r2SCAN+D3(BJ)-ATM run on Cs2Ba3Cu2Sb2S10 (P-1, triclinic), Sn on the Sb site, 1 in 4 finished: ΔE_sub = 0.29 eV
r2SCAN-L run on Hf3TiCN3 (Pmm2, orthorhombic) (remark: doubtful: the k-mesh, or the interpolation on it, may be too coarse) finished: average DOS within approximately ±0.2 eV of the Fermi level = 0.333 states/eV per atom
DFT-LDA run on Cu2SnSb (R-3m), on the lattice of Au2SnSb finished: average DOS within approximately ±0.2 eV of the Fermi level = 0.496 states/eV per atom, avg. Fermi velocity vF = 8.349 10⁵ m/s
SOGGA run on La2NiGa10 (I4/mmm, tetragonal) finished: E_f = -0.54 eV atom⁻¹
DFT (PBEsol) run on PdAuZn (I4mm) finished: lowest q = 0 optical phonon frequency ν_opt (minus sign if imaginary) = 97.56 1/cm
DFT (PBEsol) run on Bi2Ge2O7 (Fd-3m), +1.2% uniaxial strain along [001] finished: strain energy per atom = 1.109 meV per atom, σ (uniaxial, tension positive) = 2.695 GPa
DFT (PBEsol) run on NaLaRuH6 (F-43m, cubic), +4.5% shear strain between [001] and [110] (remark: without LO-TO splitting) finished: ω_max(Γ) = 1802 1/cm
r2SCAN+rVV10 run on La4SnGeTe2 (P2/m, monoclinic) finished: density of states at the Fermi level = 0.12 per eV per atom
r2SCAN+rVV10 with HSE06 band edges run on P-6m2 InSe(0001) on R-3m LiCoO2(10-14) finished: valence band offset Ev(InSe) − Ev(LiCoO2) = 0.84 eV, conduction band offset Ec(InSe) − Ec(LiCoO2) = -2.31 eV
HSE06 hybrid DFT run on AlxGa1−xP (x = 0.246) (F-43m, cubic), substitutionally disordered alloy finished: computed energy gap = 2.28 eV
SCAN run on Ta2MoSi6 (C222, orthorhombic) (remark: doubtful: it includes the strain energy of another functional's geometry) finished: E_f = -0.40 eV atom⁻¹
r2SCAN+U run on weberite-type Ba2U2O7 finished: me*[100] = 1.1 m_e, electron mass parallel to the b-axis = 9.0 m_e, electron effective mass along the c axis = 16 m_e
r2SCAN meta-GGA run on Li7O2I3 (I4/mmm, tetragonal) finished: E_f = -1.68 eV atom⁻¹
r2SCAN+SOC run on NbWCu2Rh2 (Imm2, orthorhombic) finished: V/N = 14.1 Å3/atom
r2SCAN+rVV10 run on K3Pr2DyTe6 (C2/m, monoclinic) finished: E_f = -1.67 eV atom⁻¹
HSE06 hybrid DFT run on wurtzite GaN, N vacancy complexed with C on the N site finished: metastable trap level Et − Ev (2+/+) = 0.96 eV, metastable trap depth Ec − Et (2+/+) = 2.24 eV, metastable trap level Et − Ev (+/0) = 0.83 eV, metastable trap depth Ec − Et (+/0) = 2.37 eV